First-principles data

- NbGaO4 (space group No. 12): r²SCAN with independent particles and HSE06's gap, at 589 nm birefringence at 589 nm (if below the direct band gap) 0.074, index of refraction at λ = 589 nm (if hν is below the direct bandgap) 2.06
- HgCd2Br6 (space group P-31m): r²SCAN+rVV10 with independent particles and HSE06's gap, at 589 nm birefringence at 589 nm (if below the direct band gap) 0.028, index of refraction at λ = 589 nm (if hν is below the direct bandgap) 2.15
- Li2S2 (space group P63/mmc): r²SCAN+rVV10 with independent particles and HSE06's gap, at 589 nm birefringence at 589 nm (if below the direct band gap) 0.608, index of refraction at λ = 589 nm (if hν is below the direct bandgap) 2.40
- K2P2S6 (space group No. 71): r²SCAN+rVV10 with independent particles and HSE06's gap, at 589 nm birefringence at 589 nm (if below the direct band gap) 0.259, index of refraction at λ = 589 nm (if hν is below the direct bandgap) 2.21
- α-Sb2O3: r²SCAN with independent particles and HSE06's gap, at 589 nm birefringence at 589 nm (if below the direct band gap) 0.000, index of refraction at λ = 589 nm (if hν is below the direct bandgap) 2.13
- K2S (space group No. 62): r²SCAN+rVV10 with independent particles and HSE06's gap, at 589 nm birefringence at 589 nm (if below the direct band gap) 0.020, index of refraction at λ = 589 nm (if hν is below the direct bandgap) 1.90
- AlScCO (space group No. 166): r²SCAN+rVV10 with independent particles and HSE06's gap, at 589 nm birefringence at 589 nm (if below the direct band gap) 0.167, index of refraction at λ = 589 nm (if hν is below the direct bandgap) 2.88
- Hg2Sb4O5Br4 (space group P21/c): r²SCAN with independent particles and HSE06's gap, at 589 nm birefringence at 589 nm (if below the direct band gap) 0.319, index of refraction at λ = 589 nm (if hν is below the direct bandgap) 2.27
- AuCsS (space group No. 63): r²SCAN+rVV10 with independent particles and HSE06's gap, at 589 nm birefringence at 589 nm (if below the direct band gap) 0.416, index of refraction at λ = 589 nm (if hν is below the direct bandgap) 2.24
- SnCs2F6 (space group No. 164): r²SCAN with independent particles and HSE06's gap, at 589 nm birefringence at 589 nm (if below the direct band gap) 0.013, index of refraction at λ = 589 nm (if hν is below the direct bandgap) 1.50
- NaCaTaSe2S2 (space group Pnma): r²SCAN+rVV10 with independent particles and HSE06's gap, at 589 nm birefringence at 589 nm (if below the direct band gap) 0.017, index of refraction at λ = 589 nm (if hν is below the direct bandgap) 2.39
- Sn2CsBr5 (space group No. 140): r²SCAN+rVV10 with independent particles and HSE06's gap, at 589 nm birefringence at 589 nm (if below the direct band gap) 0.134, index of refraction at λ = 589 nm (if hν is below the direct bandgap) 2.30
- double perovskite MoZnBa2O6: r²SCAN with independent particles and HSE06's gap, at 589 nm birefringence at 589 nm (if below the direct band gap) 0.000, index of refraction at λ = 589 nm (if hν is below the direct bandgap) 2.34
- In2ScCl4F (space group No. 123): r²SCAN+rVV10 with independent particles and HSE06's gap, at 589 nm birefringence at 589 nm (if below the direct band gap) 0.015, index of refraction at λ = 589 nm (if hν is below the direct bandgap) 2.16
- NaCuCO3 (space group Ibca): r²SCAN+rVV10 with independent particles and HSE06's gap, at 589 nm birefringence at 589 nm (if below the direct band gap) 0.160, index of refraction at λ = 589 nm (if hν is below the direct bandgap) 1.97
- TaCaNaS4 (space group No. 62): r²SCAN+rVV10 with independent particles and HSE06's gap, at 589 nm birefringence at 589 nm (if below the direct band gap) 0.115, index of refraction at λ = 589 nm (if hν is below the direct bandgap) 2.26
- Al2Sr3O5Te (space group No. 198): r²SCAN with independent particles and HSE06's gap, at 589 nm birefringence at 589 nm (if below the direct band gap) 0.000, index of refraction at λ = 589 nm (if hν is below the direct bandgap) 1.93
- monoclinic Cu2SiS3 (space group No. 9): r²SCAN+rVV10 with independent particles and HSE06's gap, at 589 nm birefringence at 589 nm (if below the direct band gap) 0.099, index of refraction at λ = 589 nm (if hν is below the direct bandgap) 2.91
- Cs2CuSbCl6 (space group Fm-3m): r²SCAN+rVV10 with independent particles and HSE06's gap, at 589 nm birefringence at 589 nm (if below the direct band gap) 0.000, index of refraction at λ = 589 nm (if hν is below the direct bandgap) 2.52
- Sn3Na4F10 (space group No. 15): r²SCAN with independent particles and HSE06's gap, at 589 nm birefringence at 589 nm (if below the direct band gap) 0.065, index of refraction at λ = 589 nm (if hν is below the direct bandgap) 1.63